We ran r2SCAN+rVV10 on amorphous Ge27Se26Te26S21 (remark: a learned potential made the glass) and found that its density is 4.27 g/cm³.
We ran r2SCANh on CdLi5NbRh4Sc4Sn5 (I-4, tetragonal) and found that its formation energy is -0.7 eV per atom.